Compound; Space group; Theory; Number of electrons in occupied 4p states per Rb atom; Band center ε_4p − E_VBM of occupied Rb states [eV]; Cm 6d orbital occupancy per atom; Center of gravity of occupied Cm 6d states relative to the valence band edge Ev [eV]; Cm 5f orbital occupancy per atom; Center of gravity of occupied Cm 5f states relative to the valence band edge Ev [eV]
hexagonal Rb2CmF6; P-62m; r2SCAN; 6.0; -6.98; 1.1; -2.63; 6.6; -1.35